Formula  Symmetry  System  Method  avg. lattice thermal conductivity (LTC) at 300 K with the r2SCAN meta-GGA [W/m·K]  Smallest principal value of the lattice thermal conductivity tensor at 300 K from the Boltzmann transport equation with r²SCAN [W/m·K]  max-to-min anisotropy ratio of the phonon thermal conductivity at 300 K from r²SCAN BTE calculations  Mean relative phonon linewidth at 300 K (r2SCAN) [%]  r2SCAN BTE coherent share of κ_lat at 300 K [%]
hexagonal Li₂O₂  P6̄2m, No. 189  temperature: 300  Boltzmann equation in r2SCAN  7.95  6.74  1.54  5.1  14